PbMoO₄ [P2/c] / DFT (r2SCAN) / volume of the unit cell: 182.3 Å³ / number of formula units Z: 2
V₄Mn₃Al [R3m] / DFT (r2SCAN) / unit cell volume (hexagonal axes, 24 atoms): 317.3 Å³